Simulation summary

Compound, Space group, Functional, Result
γ′-Fe4C, Pm-3m, SevenNet-l3i5 (machine-learned potential), unit cell volume (5 atoms) 53.59 Å³
rhombohedral LiZr₂(PO₄)₃, -, r²SCAN, unit cell volume (hexagonal axes) 1486 Å³; number of atoms in the cell 108
SmRh₄Sn₆, I4̄2m, r²SCAN, unit cell volume (22 atoms) 467.9 Å³
Nb2Ta3Ru3, R-3m, GGA-PBE, "unit cell volume (hexagonal axes, 24 atoms) 403.8 Å³; volume per atom 16.83 Å³"
Cu₂TlBSe₄, Ama2, GGA-PBEsol, unit cell volume 661.4 Å³; number of formula units Z 4
ordered Mg₀.₂₅Zn₀.₇₅Se₀.₅Te₀.₅, Cmmm, r²SCAN, unit cell volume (16 atoms) 351.1 Å³
wurtzite InAs, P6₃mc, LAK, unit cell volume 120.1 Å³; number of atoms in the cell 4
CaSc₂HfO₆, R3̄, MACE-MPA-0 (machine-learned potential), unit cell volume (hexagonal axes) 431.7 Å³; number of atoms in the cell 30
RaHfSe₃, Pnma, r2SCAN+rVV10, unit cell volume (20 atoms) 564.6 Å³
Ta₂W₂Ru, P1̄, GGA-PBEsol, unit cell volume (5 atoms) 79.62 Å³; volume per atom 15.92 Å³
Au2Ag6Sb, Immm, BEEF-vdW, unit cell volume (Z = 2) 350.8 Å³
Al₆PAs₅, P3m1, SevenNet-l3i5 (machine-learned potential), unit cell volume 276.2 Å³; number of formula units Z 1; volume per atom 23.01 Å³